Simulation summary

crystal  symmetry  theory  unit-cell volume [Å³]  number of atoms in the cell
Fe8NH  P4/mmm  r2SCAN  206.0  20